DFT results

We ran r2SCAN meta-GGA on the (100) facet of tetragonal HfPt8 [I4/mmm] (d_slab = 4.2 Å) and found that its theoretical energy gap is 0.0 eV.

We ran vdW-DF2 on Ba2VSe4 [P21/m] and found that its total magnetic moment per atom is 0.1 μB per atom.

When triclinic C16H22F4I2N2 [P-1] is calculated with r2SCAN with spin–orbit coupling, the SOC-induced valence-band spin splitting is 0.00 meV, the linear-in-k valence-band spin-splitting parameter is 0.00 eV Å, the conduction-band spin splitting is 0.00 meV and the k-linear conduction-band spin-splitting coefficient is 0.00 eV Å.

When tetragonal Fe5GeB2 [I4/mcm] is calculated with r2SCAN meta-GGA, the largest atomic magnetic moment is 2.63 μB, the magnetization is 1.65 T, the absolute DOS spin polarization at E_F is 44 % and the energy of the lowest non-ferromagnetic order relative to the ferromagnetic state is 23 meV per magnetic atom.

When trigonal LiSnAsF6 [P3] is calculated with r2SCAN+rVV10, the energy above hull (E_hull) is 106 meV/atom, the E_coh is 4.01 eV per atom, the ρ_calc is 3.93 g/cc and the DFT+SOC formation energy is -2.507 eV per atom.

We ran r2SCAN+D3(BJ) on 1T-vanadium diselenide (+2% [0001] uniaxial strain) and found that its average lateral strain is -0.202 %.

We ran DFT (PBEsol) on monoclinic YScTi4Co2 [Pm] (at a pressure of 5 GPa) and found that its mean atomic volume is 16 Å³/atom.

We ran r2SCAN+rVV10 on tetragonal Y5HgSe4 [I4/m] and found that its plasma energy ħω_p is 2.63 eV, its RMS Fermi velocity is 4.51 ×10⁵ m/s, its ρλ is 34.0 ×10⁻¹⁶ Ω m², its minimum plasma frequency is 2.51 eV, its largest intraband plasma frequency is 2.86 eV and its resistivity–mean free path product along the best axis is 27.9 ×10⁻¹⁶ Ω m².

When single-layer MoS2 in contact with Al(110) is calculated with r2SCAN+rVV10, the work of adhesion W_adh for rigid separation is 0.736 J m⁻², the interlayer distance is 2.415 angstrom, the contact work function is 4.021 eV and the VL shift on addition of the two-dimensional layer is 0.528 eV.

When monoclinic Sr3Ca2Si2N6 [C2/c] is calculated with HSE06 hybrid DFT, the theoretical energy gap is 2.9 eV.

We ran HSE06 hybrid DFT on Bi_Sb in kyawthuite (bismuth antimonate) and found that its (2-/0) defect level above the top of the valence band is 2.86 eV and its (2-/0) defect level below the bottom of the conduction band is 1.44 eV.

We ran r2SCAN with HSE06 band edges on N_Al in triclinic Al11O15N [P1] (1a site at (0.52, 0.24, 0.86)) (remark: further charges may be stable) and found that its (+/2+) defect level above the top of the valence band is 0.58 eV, its (+/2+) defect level below the bottom of the conduction band is 5.37 eV, its (0/+) defect level above the top of the valence band is 1.09 eV, its (0/+) defect level below the bottom of the conduction band is 4.86 eV, its (-/0) defect level above the top of the valence band is 3.32 eV and its (-/0) defect level below the bottom of the conduction band is 2.63 eV.